PET-OMAD-S (machine-learned potential) predicts that ordered Sn<sub>0.25</sub>Si<sub>0.75</sub> (Cm) has a unit cell volume (8 atoms) of 186.1 Å³. B3LYP gives Cu<sub>16</sub>InAl<sub>15</sub>Se<sub>24</sub>S<sub>8</sub> (P1) a unit cell volume of 1420 Å³, a number of formula units Z of 1 and a volume per atom of 22.19 Å³.